First-principles data

SnCd3K2P4 (No. 8)
functional: r2SCAN+rVV10
potassium 3p occupation number per atom: 6.0
occupied K 3p band center relative to the Fermi level: -14.31 eV
cadmium 4d occupation number per atom: 10
occupied Cd 4d band center relative to the Fermi level: -8.67 eV
tin 5s occupation number per atom: 1.3
occupied Sn 5s band center relative to the Fermi level: -8.36 eV

Al3Cu2Mg (No. 123)
functional: PBEsol
intrinsic resistivity at 300 K: 7 uOhm cm

RbTaOI4 (C2)
functional: r2SCAN+rVV10 shifted to the HSE06 gap
n (E ∥ b, λ = 589 nm): 2.32
589 nm index of refraction with vibration direction nearly normal to (001): 2.75
index of refraction at 3° to the a-axis for a wavelength of 589 nm: 3.16

Y6GeTe3S2 (No. 12)
functional: HSE06
calculated energy gap including spin-orbit interaction: 0.00 eV

Zn6SSeTe4 (Cm)
functional: PBEsol
θ_D from the mean sound velocity: 199.9 K

Ba3NiO4 (R-3c)
functional: r²SCAN
calculated bandgap: 1.1 eV

SrVO3Cl (Pnma)
functional: r²SCAN
rms displacement of Sr along the a axis at 298 K: 0.103 Å
rms displacement of Sr along the b axis at 298 K: 0.117 Å
Sr c-axis RMS displacement at 298 K: 0.096 Å
rms displacement of V along the a axis at 298 K: 0.088 Å
rms displacement of V along the b axis at 298 K: 0.068 Å
V c-axis RMS displacement at 298 K: 0.084 Å

AlGaCu (No. 129)
functional: r²SCAN
copper 3d occupation number per atom: 9.7
occupied Cu 3d band center relative to the Fermi level: -4.20 eV
gallium 4s occupation number per atom: 1.2
occupied Ga 4s band center relative to the Fermi level: -6.49 eV
gallium 4p occupation number per atom: 2.2
occupied Ga 4p band center relative to the Fermi level: -3.67 eV

GaScSr2Te5 (No. 36)
functional: r2SCAN+rVV10
hull distance: 16 meV per atom
E_coh: 4.04 eV per atom
mass per unit volume: 5.38 g cm⁻³
formation energy E_f calculated with spin–orbit coupling (SOC): -1.399 eV per atom

AgBS2 (R3c)
functional: r²SCAN
Pugh's ratio B/G: 3.80
longitudinal wave speed c_L: 3.50 km/s
transverse elastic wave velocity v_t: 1.54 km/s
mean sound speed: 1.74 km/s
θ_D: 187 K
κ_ph,min: 0.48 W m⁻¹ K⁻¹

film of YSi2(11-20) (P6/mmm) on La2O3(01-11) (P-3m1)
functional: r2SCAN+rVV10
minimum interfacial distance: 2.17 Å
interfacial dipole shift: 1.13 eV

HfMn3 (P3m1)
functional: r²SCAN
magnetization M: 0.0 μB per atom

AlAgSSe (No. 24)
functional: r2SCAN+D3(BJ)-ATM+SOC
calculated bandgap: 2.1 eV

Am3GaNiS7 (No. 173)
functional: r²SCAN
main component V_zz of the EFG tensor at Ni: 1.41 ×10²¹ V/m²
quadrupole asymmetry parameter for nickel: 0.00
size of the Ni NMR quadrupolar coupling C_Q: 5.54 MHz
Ni NQR frequency ν_NQR (highest line): 2.77 MHz
main component V_zz of the EFG tensor at Ga: 1.02 ×10²¹ V/m²
quadrupole asymmetry parameter for gallium: 0.00

Pm2GeCl2 (R-3m)
functional: r2SCAN+rVV10 shifted to the HSE06 gap
remark: 4f levels left out
calculated onset energy in excess of the band gap E_g: 0.40 eV
direct absorption onset at α = 10 μm⁻¹: 0.85 eV

Zn5AgCa2 (No. 63)
functional: r²SCAN
Ca 3d PDOS at E_F (states/eV/Ca atom): 0.61
Ag 4d PDOS at E_F (states/eV/Ag atom): 0.030
Zn 3d PDOS at E_F (states/eV/Zn atom): 0.006

molybdic anhydride (No. 33), hole-type charge carriers
functional: HSE06 + spin-orbit coupling
largest ratio of power factor to scattering time at 300 K: 35 ×10¹⁰ W/(m K² s)
largest ratio of power factor to scattering time at 600 K: 58 ×10¹⁰ W/(m K² s)
largest ratio of power factor to scattering time at 900 K: 71 ×10¹⁰ W/(m K² s)

wolframite-type ScTaO4 (P2/c), Pt substituting for Sc, 12.5% Pt
functional: HSE06
unit cell dimension a: 4.793 Å
lattice parameter b: 5.705 Å
c: 5.105 Å
average distance from the impurity site to the 6 nearest atoms: 2.108 Å
change in cell volume per atom: 0.101 %

Mg3Co2Mn (No. 123)
functional: PBEsol
formation energy: 0.3 eV per atom

GeCl2 (C2/c)
functional: r2SCAN+rVV10 shifted to the HSE06 gap
long-wavelength limit of the optical refractive index n_∞: 2.10
high-frequency dielectric constant ε_∞: 4.39
real part of the complex refractive index at 589 nm: 2.19
long-wavelength refractive-index anisotropy: 0.183
refractive-index anisotropy at 589 nm: 0.211
constringence: 16

yttrium monocarbide (No. 187)
functional: PBEsol
formation energy: 0.4 eV per atom

RuScK2O6 (No. 225), Rb dopant on a K site, 1 out of 8
functional: LDA
substitution energy E_sub: 0.2 eV

GaNb3Si5 (13-1) (No. 5)
functional: r²SCAN
E_surf: 2.0 J m⁻²

VCoTlS3 (No. 11)
functional: r²SCAN
centroid of the occupied V 3d PDOS (E_VBM = 0): -2.10 eV
sulfur 3p occupation number per atom: 4.7
centroid of the occupied S 3p PDOS (E_VBM = 0): -3.63 eV